With r2SCAN+rVV10 shifted to the HSE06 gap, we obtain for Ba2ScAlTe5 (space group Cmc21) a refractive index in the long-wavelength limit of 2.67, a high-frequency dielectric constant of 7.14, an index of refraction at 589 nm of 3.07, a zero-frequency electronic birefringence Δn(0) of 0.072, an optical birefringence at 589 nm of 0.216 and an absorption threshold for vertical transitions at α = 1 μm⁻¹ of 2.05 eV.
With r2SCAN shifted to the HSE06 gap, we obtain for CdBeSe2 (space group P-4m2) a refractive index in the long-wavelength limit of 2.44, a high-frequency dielectric constant of 5.96, an index of refraction at 589 nm of 2.60, a zero-frequency electronic birefringence Δn(0) of 0.081, an optical birefringence at 589 nm of 0.070 and an absorption threshold for vertical transitions at α = 1 μm⁻¹ of 2.52 eV.
With r2SCAN+rVV10 shifted to the HSE06 gap, we obtain for K2Ge3As3 (space group Pnnm) a refractive index in the long-wavelength limit of 2.96, a high-frequency dielectric constant of 8.75, an index of refraction at 589 nm of 3.64, a zero-frequency electronic birefringence Δn(0) of 0.343, an optical birefringence at 589 nm of 0.586 and an absorption threshold for vertical transitions at α = 1 μm⁻¹ of 1.89 eV.
Calculations on RhCu3K2F12 (space group C2) with r2SCAN shifted to the HSE06 gap yield a refractive index in the long-wavelength limit of 2.03, a high-frequency dielectric constant of 4.12, a zero-frequency electronic birefringence Δn(0) of 0.635, an optical birefringence at 589 nm of 0.278, an absorption threshold for vertical transitions at α = 1 μm⁻¹ of 1.63 eV and a computed offset of the absorption onset above the band gap of 0.01 eV.
Calculations on Al3LaSrO7 (space group Cmm2) with r2SCAN shifted to the HSE06 gap yield a refractive index in the long-wavelength limit of 1.73, a high-frequency dielectric constant of 2.98, an index of refraction at 589 nm of 1.75, a zero-frequency electronic birefringence Δn(0) of 0.029, an optical birefringence at 589 nm of 0.030 and a V-number of 54.
Calculations on MgAcGeI (space group R-3m) with r2SCAN+rVV10 shifted to the HSE06 gap yield a refractive index in the long-wavelength limit of 3.03, a high-frequency dielectric constant of 9.16, an index of refraction at 589 nm of 4.01, a zero-frequency electronic birefringence Δn(0) of 0.141, an optical birefringence at 589 nm of 0.115 and an absorption threshold for vertical transitions at α = 1 μm⁻¹ of 1.51 eV.
Calculations on RbMgCl3 (rubidium magnesium chloride) (space group P63/mmc) with r2SCAN+rVV10 shifted to the HSE06 gap yield a refractive index in the long-wavelength limit of 1.67, a high-frequency dielectric constant of 2.79, an index of refraction at 589 nm of 1.69, a zero-frequency electronic birefringence Δn(0) of 0.003, an optical birefringence at 589 nm of 0.003 and a V-number of 53.
With r2SCAN shifted to the HSE06 gap, we obtain for chalcopyrite CuAlS2 (space group I-42d) a refractive index in the long-wavelength limit of 2.37, a high-frequency dielectric constant of 5.60, an index of refraction at 589 nm of 2.47, a zero-frequency electronic birefringence Δn(0) of 0.018, an optical birefringence at 589 nm of 0.019 and a V-number of 17. Measurements on it find a refractive index of 2.4 (chalcopyrite).
Calculations on CaRbPSe4 (space group P21/m) with r2SCAN+rVV10 shifted to the HSE06 gap yield a refractive index in the long-wavelength limit of 2.23, a high-frequency dielectric constant of 4.97, an index of refraction at 589 nm of 2.35, a zero-frequency electronic birefringence Δn(0) of 0.091, an optical birefringence at 589 nm of 0.126 and an absorption threshold for vertical transitions at α = 1 μm⁻¹ of 2.95 eV.
With r2SCAN shifted to the HSE06 gap, we obtain for Ba2Hf3O8 (space group C2/m) a refractive index in the long-wavelength limit of 1.89, a high-frequency dielectric constant of 3.56, an index of refraction at 589 nm of 1.91, a zero-frequency electronic birefringence Δn(0) of 0.056, an optical birefringence at 589 nm of 0.060 and a V-number of 45.
With r2SCAN+rVV10 shifted to the HSE06 gap, we obtain for C8H14O6 (space group P21) a refractive index in the long-wavelength limit of 1.58, a high-frequency dielectric constant of 2.50, an index of refraction at 589 nm of 1.59, a zero-frequency electronic birefringence Δn(0) of 0.008, an optical birefringence at 589 nm of 0.009 and a V-number of 79.
Calculations on Gd2InSbO7 (space group Imma) with r2SCAN shifted to the HSE06 gap yield a refractive index in the long-wavelength limit of 1.98, a high-frequency dielectric constant of 3.93, an index of refraction at 589 nm of 2.02, a zero-frequency electronic birefringence Δn(0) of 0.002, an optical birefringence at 589 nm of 0.003 and a V-number of 38.